First-principles data

Within rev-vdW-DF2, trigonal SnTeSe (#156) (superlattice with a 1 + 1 repeat) is found to have an average volume per atom of 28.1 Å3/atom.
Within r2SCAN meta-GGA, a (001)-oriented tetragonal Pt3Ga surface (#140) (terminated by half a plane of Pt over PtGa) is found to have a surface energy of 2.11 J m⁻².
monoclinic La8Co4Au (#12) was studied in r2SCAN meta-GGA, where its N(E_F) including spin-orbit coupling equals 0.74 per eV per atom.
Within r2SCAN+rVV10, P42/mnm MoO2(101) on P63/mmc Er(10-10) is found to have a work of separation of 4.99 J m⁻² and a shortest nearest-neighbour distance across the interface of 2.13 Å.
orthorhombic ordered ScTe0.25S0.75 (#65) (spin-unpolarized) was studied in r2SCAN meta-GGA, where its formation energy per atom equals -1.86 eV per atom.
hexagonal SrCuSi (#194) was studied in r2SCAN meta-GGA, where its imaginary dielectric function ε_2 (interband only) at 3 eV equals 3.4 and its imaginary dielectric function ε_2 (interband only) at 5 eV equals 4.9.
tetragonal FeNi2Cu (#139) was studied in r2SCAN meta-GGA, where its elastic constant C11 equals 261 GPa, its elastic constant C12 equals 144 GPa, its elastic constant C13 equals 178 GPa, its elastic constant C33 equals 248 GPa, its elastic constant C44 equals 134 GPa and its elastic constant C66 equals 126 GPa.
orthorhombic MnPa2S6 (#58) was studied in r2SCAN+rVV10 shifted to the HSE06 gap, where its calculated offset of the absorption onset above the band gap equals 0.00 eV, its optical absorption edge at 10 μm⁻¹ (direct transitions only) equals 2.08 eV, its 589 nm absorption coefficient due to k-conserving transitions equals 13 per μm and its photovoltaic efficiency limit of a 0.5 μm film from direct optical transitions equals 23.6 %.
Within r2SCAN+U+rVV10, WSe6ICl6 (P-1) is found to have a bulk modulus divided by modulus of rigidity of 2.15, a longitudinal elastic wave velocity (v_l) of 2.53 km s⁻¹, a S-wave velocity V_S of 1.36 km s⁻¹, a v_m of 1.51 km s⁻¹, a θ_Debye of 149 K and a minimum lattice thermal conductivity κ_min of 0.32 W/m-K.
triclinic KC4O3SF9 (#2) was studied in r2SCAN+rVV10, where its electric field gradient (EFG) V_zz at potassium nuclei equals 2.17 ×10²¹ V/m², its potassium electric field gradient (EFG) asymmetry parameter equals 0.33, its magnitude of C_Q(K) equals 3.17 MHz, its highest-frequency K NQR line equals 1.61 MHz, its electric field gradient (EFG) V_zz at sulfur nuclei equals 2.60 ×10²¹ V/m² and its sulfur electric field gradient (EFG) asymmetry parameter equals 0.13.
orthorhombic LiTlO (#59) was studied in HSE06+D3, where its average volume per atom equals 16.4 Å3/atom.
MnP-type palladium monosilicide (#62) was studied in DFT (PBEsol), where its formation energy per atom equals -0.63 eV per atom. Measurements on it find a formation enthalpy of -57.7 kJ/mol (298 K).